Simulation summary

| Compound | Symmetry | Case | Method | Remark | Result |
|---|---|---|---|---|---|
| CuNa4O3 | #8 | start: HSE06 | DFT (HSE06) | - | E_g (HSE06 starting point for G₀W₀) 2.77 eV |
| SrVTeO6 | P-31c | - | r²SCAN | - | V 3d PDOS per atom integrated over occupied states 2.9; band center ε_3d − E_VBM of occupied V states -3.71 eV; Te 5s PDOS per atom integrated over occupied states 0.7; band center ε_5s − E_VBM of occupied Te states -10.68 eV; Te 5p PDOS per atom integrated over occupied states 1.2; band center ε_5p − E_VBM of occupied Te states -6.92 eV |
| Al2GeSe | I-42d | at 600 K | r²SCAN | - | lattice thermal conductivity 10 W m⁻¹ K⁻¹; lattice thermal conductivity without isotope scattering 10 W m⁻¹ K⁻¹; κ_L at 100 nm grain size 5.4 W m⁻¹ K⁻¹; thermal diffusivity of the lattice 6.0 mm²/s; constant-volume heat capacity 1.70 MJ/(m³ K); anharmonic phonon linewidth as a percentage of phonon frequency (weighted by heat capacity) 1.9 |
| MgIr2 | P63/mmc | - | r²SCAN | - | energy below which phonons contribute half of the electrical resistivity at 77 K 11 meV |
| C6H4N10S2Zn | #15 | - | HSE06 | - | calculated band gap 2.40 eV |
| Cr3ZnNa4O8 | #166 | - | r2SCAN+U | - | net spin moment 0.50 μ_B/atom |
| TiCaSiO5 | #15 | Ti-site Fe (Fe_Ti) | r2SCAN with HSE06 band edges | further charges may be stable | unpaired electron number in the q = +1 state 3; unpaired electron number in the q = 0 state 4; unpaired electron number in the q = -1 state 5; unpaired electron number in the q = -2 state 4 |
| ZrGe2 | #63 | migration of the Ge vacancy, path: the easiest | r2SCAN on a learned potential's paths | - | migration barrier E_m 0.17 eV |
| InAg3Sr2 | #8 | - | the learned potential PET-MAD (at r2SCAN's structures) | - | E_f (MLIP) -0.355 eV per atom; MLIP energy relative to the mixture of competing phases of other compositions 22 meV/atom; pressure predicted by a machine-learning interatomic potential for the DFT-relaxed cell 0.0 GPa |
| GaMg2Li | #225 | p-type conduction | HSE06 + SOC | - | max. power factor/τ (T = 300 K) 0.15 ×10¹⁰ W/(m K² s); max. power factor/τ (T = 600 K) 0.61 ×10¹⁰ W/(m K² s); max. power factor/τ (T = 900 K) 1.6 ×10¹⁰ W/(m K² s) |
| Ba2SrIn2Sb4 | C2/m | 121Sb Mössbauer spectrum | r2SCAN+rVV10 | - | mean isomer shift δ with respect to InSb 0.19 mm/s |
| LiSiON | #29 | - | r²SCAN | - | shortest Si–O bond length 1.60 Å; shortest Si–N bond length 1.75 Å; shortest Li–O bond length 1.90 Å |